First-principles data

Task: estimate the r2SCAN+rVV10 shifted to the HSE06 gap result for RbYNiS3 (P21/m).
Answer: computed excess of the optical onset over the energy gap 0.19 eV, direct absorption onset at α = 10 μm⁻¹ 2.30 eV, 589 nm absorption coefficient due to k-conserving transitions 3.8 per μm and theoretical maximum power conversion efficiency of a 0.5 μm thick solar cell from direct absorption 19.9 %

Q: What does r2SCAN+U shifted to the HSE06 gap give for PmCeCl5 (P21/m) (remark: 4f levels left out)?
A: The computed excess of the optical onset over the energy gap is 0.49 eV, the direct absorption onset at α = 10 μm⁻¹ is 1.58 eV, the 589 nm absorption coefficient due to k-conserving transitions is 0.95 per μm and the theoretical maximum power conversion efficiency of a 0.5 μm thick solar cell from direct absorption is 15.8 %.

Task: estimate the r2SCAN+rVV10 shifted to the HSE06 gap result for Sr4CeTh3P8 (R-3m).
Answer: computed excess of the optical onset over the energy gap 0.17 eV, direct absorption onset at α = 10 μm⁻¹ 1.29 eV, 589 nm absorption coefficient due to k-conserving transitions 24 per μm and theoretical maximum power conversion efficiency of a 0.5 μm thick solar cell from direct absorption 27.3 %

Q: What does r2SCAN+U shifted to the HSE06 gap give for AlMn2O4 (Pnma)?
A: The computed excess of the optical onset over the energy gap is 0.07 eV, the direct absorption onset at α = 10 μm⁻¹ is 1.90 eV, the 589 nm absorption coefficient due to k-conserving transitions is 15 per μm and the theoretical maximum power conversion efficiency of a 0.5 μm thick solar cell from direct absorption is 23.9 %.

Task: estimate the r2SCAN shifted to the HSE06 gap result for Gd2RuO6 (C2/c).
Answer: computed excess of the optical onset over the energy gap 0.14 eV, direct absorption onset at α = 10 μm⁻¹ 2.66 eV, 589 nm absorption coefficient due to k-conserving transitions 0.00 per μm and theoretical maximum power conversion efficiency of a 0.5 μm thick solar cell from direct absorption 15.3 %

Task: estimate the r2SCAN+rVV10 shifted to the HSE06 gap result for CuAu2InO6 (C2/c).
Answer: computed excess of the optical onset over the energy gap 0.24 eV, direct absorption onset at α = 10 μm⁻¹ 2.24 eV, 589 nm absorption coefficient due to k-conserving transitions 2.2 per μm and theoretical maximum power conversion efficiency of a 0.5 μm thick solar cell from direct absorption 17.8 %

Q: What does r2SCAN+rVV10 shifted to the HSE06 gap give for Ru2OBr8 (C2/m)?
A: The computed excess of the optical onset over the energy gap is 0.21 eV, the direct absorption onset at α = 10 μm⁻¹ is 1.06 eV and the theoretical maximum power conversion efficiency of a 0.5 μm thick solar cell from direct absorption is 22.9 %.

Task: estimate the r2SCAN shifted to the HSE06 gap result for PtBaF (R-3m).
Answer: computed excess of the optical onset over the energy gap 0.79 eV, direct absorption onset at α = 10 μm⁻¹ 1.69 eV and theoretical maximum power conversion efficiency of a 0.5 μm thick solar cell from direct absorption 11.7 %

Task: estimate the r2SCAN+rVV10 shifted to the HSE06 gap result for tetragonal Rb2TeI6 (P4/mnc).
Answer: computed excess of the optical onset over the energy gap 0.35 eV, direct absorption onset at α = 10 μm⁻¹ 2.44 eV, 589 nm absorption coefficient due to k-conserving transitions 0.00 per μm and theoretical maximum power conversion efficiency of a 0.5 μm thick solar cell from direct absorption 13.2 %

Task: estimate the r2SCAN+rVV10 shifted to the HSE06 gap result for germanium(IV) selenide (Ibam).
Answer: computed excess of the optical onset over the energy gap 0.86 eV, direct absorption onset at α = 10 μm⁻¹ 3.07 eV, 589 nm absorption coefficient due to k-conserving transitions 0.025 per μm and theoretical maximum power conversion efficiency of a 0.5 μm thick solar cell from direct absorption 7.8 %

Q: What does r2SCAN shifted to the HSE06 gap with spin–orbit coupling give for BiZnSr2Sb (Cmc21)?
A: The computed excess of the optical onset over the energy gap is 0.16 eV, the direct absorption onset at α = 10 μm⁻¹ is 1.80 eV, the 589 nm absorption coefficient due to k-conserving transitions is 19 per μm and the theoretical maximum power conversion efficiency of a 0.5 μm thick solar cell from direct absorption is 13.1 %.

Task: estimate the r2SCAN shifted to the HSE06 gap result for IrCaSr2O6 (I4/m).
Answer: computed excess of the optical onset over the energy gap 0.35 eV, direct absorption onset at α = 10 μm⁻¹ 2.43 eV, 589 nm absorption coefficient due to k-conserving transitions 1.4 per μm and theoretical maximum power conversion efficiency of a 0.5 μm thick solar cell from direct absorption 16.4 %